Computed values

* magnesium scandium sulfide in #227, V_S center: r2SCAN with HSE06 band edges (remark: further charges may be stable) (0/+2) level relative to the valence band maximum 2.29 eV, (0/+2) level's depth below the conduction band minimum 0.34 eV
* MgZr(BO3)2 in R-3: HSE06 calculated E_g 6.06 eV